Computed values

Crystal	Symmetry	Theory	Electron effective mass m* [m_e]
monoclinic gadolinium digermanate	C2/m, No. 12	r²SCAN	0.49
trigonal HoDyGeCl2	P3m1, No. 156	r²SCAN+rVV10	0.28